1. monoclinic PbCd2ZnSe4 [Pm], -2.4% biaxial strain parallel to (001): DFT (PBEsol) lowest zone-center optical phonon frequency (negative if imaginary) 17.92 1/cm
2. Al2S3 [I41md]: DFT (PBEsol) lowest zone-center optical phonon frequency (negative if imaginary) 83.99 1/cm, lattice thermal conductivity at 300 K, averaged over x, y and z 5.322 W/m·K, lattice thermal conductivity κ⊥ (normal to c) at 300 K 5.523 W/m·K, phonon thermal conductivity along the c-axis at 300 K 4.918 W/m·K, orientation-averaged phonon thermal conductivity at 300 K for isotopically pure material 5.342 W/m·K
3. tetragonal V6Ga2C [P4/mmm]: PET-OMat-S (machine-learned potential) lowest zone-center optical phonon frequency (negative if imaginary) 158.1 1/cm
4. orthorhombic NbTi2CN2 [Amm2]: DFT (PBEsol) lowest zone-center optical phonon frequency (negative if imaginary) 56.51 1/cm